{"formula": "LaYB4C4", "sg": "P4/mbm", "xc": "r²SCAN", "polarization-dependent reflectance difference (633 nm) [points]": 9, "average interband ε2 from 800 to 2500 nm": 7.1, "mean absorption cross section per unit volume of a small sphere in water at wavelengths from 700 to 1350 nm [μm² per μm³]": 19.8, "mean absorption cross section per unit volume of a small sphere in water at wavelengths from 400 to 700 nm [μm² per μm³]": 18.7}
{"formula": "calcium hydride iodide", "sg": "P4/nmm", "case": "positive charge carriers (holes)", "xc": "r2SCAN + spin-orbit coupling", "largest ratio of power factor to scattering time at 300 K [×10¹⁰ W/(m K² s)]": 5.0, "largest ratio of power factor to scattering time at 600 K [×10¹⁰ W/(m K² s)]": 14, "largest ratio of power factor to scattering time at 900 K [×10¹⁰ W/(m K² s)]": 30}
{"formula": "MnFe4 intermetallic", "sg": "Fmmm", "xc": "r²SCAN", "electric field gradient Vzz at Mn [×10²¹ V/m²]": 1.79, "η of the EFG at Mn": 0.31, "Mn quadrupolar coupling constant CQ (absolute value) [MHz]": 14.3, "highest Mn NQR frequency [MHz]": 4.21}
{"formula": "BaPtAsO6", "sg": "P312", "xc": "r²SCAN", "wavelength of the dip in reflectivity [nm]": 520, "dip reflectivity R_dip [%]": 11}
{"formula": "Ag2Cr2RhS6", "sg": "C2/m", "case": "at 300 K", "xc": "r²SCAN", "50% thermal conductivity accumulation frequency at 100 nm grain size [cm-1]": 79, "90% thermal conductivity accumulation frequency at 100 nm grain size [cm-1]": 159}
{"formula": "Bi6O7Cl3F", "sg": "Pnma", "xc": "r²SCAN", "hole effective mass along the a axis [m0]": 2.5, "b-axis hole mass mh,b [m0]": 4.3, "mh* (∥ c) [m0]": 4.3}
{"formula": "Sc4RuIr intermetallic", "sg": "P4/mmm", "xc": "r²SCAN", "unscreened Drude plasma energy [eV]": 3.44, "smallest principal Drude plasma energy ħω_p [eV]": 2.24, "energy of the lowest plasmon mode [eV]": 12.96, "−ε1/ε2 at 633 nm": 0.10, "solar absorptance at zero transmittance [%]": 46, "daylight transmission at 10 nm thickness [%]": 35}
{"formula": "Sr2MnZn2As2O2(001) surface", "sg": "I4/mmm", "xc": "r²SCAN", "surface energy γ [J/m^2]": 0.9}
{"formula": "thallium silver technetium bromide TlAg2TcBr8", "sg": "P-1", "xc": "r2SCAN+rVV10", "6s-projected electron count per Tl site in the occupied bands": 1.6, "band center ε_6s − EF of occupied Tl states [eV]": -5.09, "6p-projected electron count per Tl site in the occupied bands": 1.1, "4d-projected electron count per Ag site in the occupied bands": 9.9, "band center ε_4d − EF of occupied Ag states [eV]": -2.77, "4d-projected electron count per Tc site in the occupied bands": 5.4}
{"formula": "Ta5Rh intermetallic", "sg": "C2/m", "xc": "r²SCAN", "plasma frequency ωp [eV]": 5.47, "root-mean-square Fermi velocity [×10⁵ m/s]": 5.93, "interconnect figure of merit ρλ [×10⁻¹⁶ Ω m²]": 10.5, "smallest intraband plasma frequency [eV]": 4.74, "max. plasma freq. [eV]": 5.81, "ρ × λ (best axis) [×10⁻¹⁶ Ω m²]": 9.14}
{"formula": "potassium sodium zinc oxide KNaZnO2", "sg": "C2/m", "xc": "r²SCAN", "average electron effective mass [m0]": 0.34}
{"formula": "NaBi3", "sg": "Pm-3m", "xc": "r2SCAN+rVV10", "E_f [eV per atom]": -0.1}
{"formula": "Ba6Bi2AsN", "sg": "P21/c", "xc": "r2SCAN+rVV10", "elastic shear modulus [GPa]": 13.8, "tensile modulus [GPa]": 36.1, "lateral contraction ratio ν": 0.31, "ρ [g/cm^3]": 5.67, "modulus of hydrostatic compression [GPa]": 32.2, "universal anisotropic index": 0.58}
{"formula": "copper chromium sulfide Cu2CrS4", "sg": "I-42m", "xc": "PBEsol+DMFT", "largest persistent d-electron local moment in the paramagnet [μB]": 0.000, "maximum equal-time d-shell moment [μB]": 1.820}
{"formula": "potassium silver zirconium selenide K2Ag2ZrSe4", "sg": "C2/m", "xc": "HSE06", "calculated smallest valence-to-conduction band gap at the same k-point [eV]": 0.854}
{"formula": "ordered Ir3In0.5Al0.5", "sg": "P4/mmm", "case": "neutral Ir-on-Al antisite, 32-atom cell, from the pure elements", "xc": "r²SCAN", "formation energy [eV]": 0.8}
{"formula": "ordered CsBa0.25Sr0.75Bi", "sg": "I-42m", "case": "+0.8% biaxial strain in the (001) plane", "xc": "PBEsol", "calculated smallest valence-to-conduction band gap at the same k-point [eV]": 0.702}
{"formula": "barium gallium niobium oxide Ba3Ga2NbO9", "sg": "P-3m1", "xc": "HSE06", "calculated energy gap for one spin direction [eV]": 5.01}
{"formula": "SrIrCuSi2", "sg": "I-4m2", "xc": "r²SCAN", "absorption cross section per particle volume (C_abs/V) for a small sphere immersed in water, 400 to 700 nm [μm²/μm³]": 25, "absorption cross section per particle volume (C_abs/V) for a small sphere immersed in water, 700 to 1350 nm [μm²/μm³]": 6.6}
{"formula": "LiAg2AsO4", "sg": "I-4", "xc": "r²SCAN", "⟨V_Bader⟩(Li) [Å3]": 3.0, "⟨V_Bader⟩(Ag) [Å3]": 19.3, "⟨V_Bader⟩(As) [Å3]": 7.5, "⟨V_Bader⟩(O) [Å3]": 14.1}
{"formula": "SrPbGeSe4", "sg": "Ama2", "xc": "PBEsol", "average electron effective mass [m0]": 0.45}
{"formula": "Fd-3m YNi2(111) on I4/mmm Ba2PbO4(001)", "xc": "r2SCAN+rVV10", "shortest interfacial contact distance [Å]": 1.83, "interface dipole barrier [eV]": 1.61}
{"formula": "BiMoO4", "sg": "Cmcm", "xc": "r2SCAN+U", "ρ [g/cm^3]": 7.47}
{"formula": "Mg2Pd3Ga2", "sg": "C2/m", "xc": "r²SCAN", "Pd-4d N(EF) per eV per Pd atom": 0.14, "Ga-4s N(EF) per eV per Ga atom": 0.057, "Ga-4p N(EF) per eV per Ga atom": 0.40}
{"formula": "titanium indium sulfide Ti3InS6", "sg": "R-3", "case": "(11-20) facet, 11.6 Å film", "xc": "HSE06", "DOS within ~0.2 eV of EF [states/eV per atom]": 0.286}
{"formula": "LaPdZnPb2", "sg": "I-4m2", "xc": "optB88-vdW", "remark": "without LO-TO splitting", "maximum zone-center phonon frequency (no LO-TO splitting) [cm-1]": 142}
{"formula": "CuCd(SeO3)2", "sg": "P21/c", "xc": "PBE+D3", "calculated band gap Eg [eV]": 0.9}
{"formula": "lithium copper oxide LiCuO2", "sg": "P21/c", "xc": "r2SCAN+U+rVV10, harmonic", "average vibrational frequency from r2SCAN with a Hubbard U correction [cm-1]": 376, "phonon ω_max (r2SCAN+U) [cm-1]": 704, "zero-point energy (r2SCAN+U) [meV/atom]": 70.0, "harmonic CV per unit volume (298 K, r2SCAN+U+vdW) [MJ/(m³·K)]": 3.54}
{"formula": "C6H8CaO7", "sg": "C2/m", "xc": "r2SCAN+rVV10 shifted to the HSE06 gap", "calculated absorption onset relative to the band gap [eV]": 0.87, "direct optical absorption onset E_onset at 10 μm⁻¹ [eV]": 3.24, "direct-transition absorption coefficient α(589 nm) [per μm]": 0.00, "theoretical maximum power conversion efficiency of a 0.5 μm thick solar cell from direct absorption [%]": 4.0}
{"formula": "Ac2O3", "sg": "P-3m1", "case": "-3% biaxial strain in the (0001) plane, other dimensions held", "xc": "HSEsol", "calculated band gap Eg [eV]": 4.9}
{"formula": "AgZn2AlS4", "sg": "I-42m", "case": "at 300 K", "xc": "r²SCAN", "a-axis lattice thermal conductivity of a single 100 nm grain [W m⁻¹ K⁻¹]": 2.4, "lattice thermal conductivity along the b axis within a single 100 nm grain [W m⁻¹ K⁻¹]": 2.4, "phonon thermal conductivity in the c direction inside one 100 nm grain [W m⁻¹ K⁻¹]": 1.8}
{"formula": "LuYO2(O2)", "sg": "Cm", "xc": "HSE06", "calculated band gap Eg [eV]": 5.8}